Computed values

In2GaAs3 (space group P3m1) was studied in PET-OMAD-S (machine-learned potential), where its conventional cell volume equals 158.6 Å³ and its number of formula units Z equals 1.
Within r²SCAN, Sr4CdRe2O12 (space group R-3) is found to have a conventional cell volume (hexagonal axes) of 759.8 Å³ and a number of atoms in the cell of 57.
Within r²SCAN, CaPbSO6 (space group P312) is found to have a conventional cell volume (Z = 1) of 111.4 Å³.
CaMg2Sb2 (space group P-3m1) was studied in r²SCAN, where its conventional cell volume (5 atoms) equals 142.6 Å³.